Simulation summary

## NaHoNiWO6 (space group P21)
r2SCAN+U shifted to the HSE06 gap results
remark: 4f levels left out
onset of direct absorption at 1 per μm: 4.43 eV
theoretical onset above band gap: 0.08 eV
onset of direct absorption at 10 per μm: 4.70 eV
direct absorption at 589 nm: 0.00 per μm
efficiency of an ideal solar cell 0.5 μm thick by direct absorption: 0.0 %

## C5H12ClN3O2 (space group P2_1)
r2SCAN+rVV10 shifted to the HSE06 gap results
onset of direct absorption at 1 per μm: 6.14 eV
theoretical onset above band gap: 0.06 eV
onset of direct absorption at 10 per μm: 6.79 eV
direct absorption at 589 nm: 0.00 per μm
efficiency of an ideal solar cell 0.5 μm thick by direct absorption: 0.0 %

## NaCo(CO3)2 (space group R-3)
r2SCAN+U shifted to the HSE06 gap results
onset of direct absorption at 1 per μm: 4.23 eV
theoretical onset above band gap: 0.06 eV
onset of direct absorption at 10 per μm: 4.28 eV
direct absorption at 589 nm: 0.00 per μm
efficiency of an ideal solar cell 0.5 μm thick by direct absorption: 0.0 %

## C8H24FeGe4N2S10 (space group I-4)
r2SCAN+rVV10 shifted to the HSE06 gap results
onset of direct absorption at 1 per μm: 3.20 eV
theoretical onset above band gap: 0.16 eV
onset of direct absorption at 10 per μm: 3.33 eV
direct absorption at 589 nm: 0.00 per μm
efficiency of an ideal solar cell 0.5 μm thick by direct absorption: 2.0 %

## K2NaIrCl6 (space group I4/m)
r2SCAN+rVV10 shifted to the HSE06 gap results
onset of direct absorption at 1 per μm: 3.49 eV
theoretical onset above band gap: 0.20 eV
onset of direct absorption at 10 per μm: 5.53 eV
direct absorption at 589 nm: 0.00 per μm
efficiency of an ideal solar cell 0.5 μm thick by direct absorption: 1.3 %

## CaMnSnBr6 (space group P-31c)
r2SCAN+U+rVV10 shifted to the HSE06 gap results
onset of direct absorption at 1 per μm: 3.59 eV
theoretical onset above band gap: 0.05 eV
onset of direct absorption at 10 per μm: 3.82 eV
direct absorption at 589 nm: 0.00 per μm
efficiency of an ideal solar cell 0.5 μm thick by direct absorption: 0.9 %

## RbPuGe2Br8 (space group P-1)
r2SCAN+rVV10 shifted to the HSE06 gap results
onset of direct absorption at 1 per μm: 3.51 eV
theoretical onset above band gap: 0.60 eV
onset of direct absorption at 10 per μm: 4.78 eV
direct absorption at 589 nm: 0.00 per μm
efficiency of an ideal solar cell 0.5 μm thick by direct absorption: 1.4 %

## C12H11N3O5 (space group P2_1)
r2SCAN+rVV10 shifted to the HSE06 gap results
onset of direct absorption at 1 per μm: 3.22 eV
theoretical onset above band gap: 0.13 eV
onset of direct absorption at 10 per μm: 3.29 eV
direct absorption at 589 nm: 0.00 per μm
efficiency of an ideal solar cell 0.5 μm thick by direct absorption: 2.4 %

## Ca2SiO4 (space group C2/c)
r2SCAN shifted to the HSE06 gap results
onset of direct absorption at 1 per μm: 6.75 eV
theoretical onset above band gap: 0.75 eV
onset of direct absorption at 10 per μm: 7.39 eV
direct absorption at 589 nm: 0.00 per μm
efficiency of an ideal solar cell 0.5 μm thick by direct absorption: 0.0 %

## BaNb2O6 (space group P-31m)
r2SCAN shifted to the HSE06 gap results
onset of direct absorption at 1 per μm: 5.18 eV
theoretical onset above band gap: 0.25 eV
onset of direct absorption at 10 per μm: 5.50 eV
direct absorption at 589 nm: 0.00 per μm
efficiency of an ideal solar cell 0.5 μm thick by direct absorption: 0.0 %

## C7H10O5 (space group P1)
r2SCAN+rVV10 shifted to the HSE06 gap results
onset of direct absorption at 1 per μm: 6.64 eV
theoretical onset above band gap: 0.00 eV
onset of direct absorption at 10 per μm: 7.46 eV
direct absorption at 589 nm: 0.00 per μm
efficiency of an ideal solar cell 0.5 μm thick by direct absorption: 0.0 %

## CaAtBr (space group C2/m)
r2SCAN+rVV10 shifted to the HSE06 gap results
onset of direct absorption at 1 per μm: 4.62 eV
theoretical onset above band gap: 0.18 eV
onset of direct absorption at 10 per μm: 4.93 eV
direct absorption at 589 nm: 0.00 per μm
efficiency of an ideal solar cell 0.5 μm thick by direct absorption: 0.0 %